| Formula | Space group | Case | Method | Remark | Formation energy with Fermi level in mid gap [eV] |
|---|---|---|---|---|---|
| RbNa2BO3 | Pmmn | N on O's site, site 4f at 0.54 0.25 0.66, in the growth that favours it most | r2SCAN with HSE06 band edges | further charges may be stable | 1.41 |
| hexagonal GaTe | P63/mmc | Te vacancy, in the growth that favours it most | r2SCAN+rVV10 with HSE06 band edges | - | 1.97 |
| C22H34Cu2I2O4S4 | C2/m | H-site vacancy, 8j site at (0.19, 0.2, 0.02), in equilibrium with the host's decomposition products | r2SCAN+rVV10 with HSE06 band edges | - | 1.54 |
| rhombohedral germanium telluride | - | Pd interstitial defect, Δμ at the growth limit of lowest defect ΔHf | r2SCAN+rVV10 with HSE06 band edges | further charges may be stable | 1.42 |
| AgZn2GaO4 | I-42m | Si atom occupying a Ga lattice site, in equilibrium with the competing phases the host would decompose into | r2SCAN with HSE06 band edges | further charges may be stable | -0.27 |
| Ag2InAlO4 | P-3m1 | Si atom occupying an Al lattice site, in equilibrium with the competing phases the host would decompose into | r2SCAN with HSE06 band edges | further charges may be stable | 1.65 |
| MgCdTeSe | R3m | Se vacancy, in the growth that favours it most | r2SCAN+rVV10 with HSE06 band edges | further charges may be stable | 1.77 |
| TlTaS3 | Pnma | vanadium atom occupying a Ta lattice site, Δμ at the growth limit of lowest defect ΔHf | r2SCAN with HSE06 band edges | further charges may be stable | 0.57 |
| BaSc2Si3O10 | P21/m | P on Si's site, site 4f at 0.3 0.55 0.71, in the growth that favours it most | r2SCAN with HSE06 band edges | further charges may be stable | 0.05 |
| B3 beryllium selenide | - | Se self-interstitial, Δμ at the growth limit of lowest defect ΔHf | r2SCAN with HSE06 band edges | - | 4.08 |
| 3R-tungsten disulfide | - | Ta atom occupying a W lattice site, Δμ at the growth limit of lowest defect ΔHf | r2SCAN+rVV10 with HSE06 band edges | - | -0.70 |
| Al7BN8 | Cm | Na on B's site, in the growth that favours it most | r2SCAN with HSE06 band edges | further charges may be stable | -0.08 |
| HfSe3 | P21/m | S on Se's site, site 2e at 0.74 0.25 0.45, in the growth that favours it most | r2SCAN+rVV10 with HSE06 band edges | - | 0.05 |
| BaAg2PdF6 | C2/m | F-site vacancy, Wyckoff site 4e at 0.25, 0.25, 0, growth conditions giving the lowest defect formation energy | r2SCAN with HSE06 band edges | further charges may be stable | 1.19 |
| NaP | P212121 | S on P's site, site 4a at 0.15 0.18 0.12, in the growth that favours it most | r2SCAN with HSE06 band edges | - | 1.95 |
| HfZrO4 (HZO) | P-1 | O self-interstitial, Δμ at the growth limit of lowest defect ΔHf | r2SCAN with HSE06 band edges | - | 2.06 |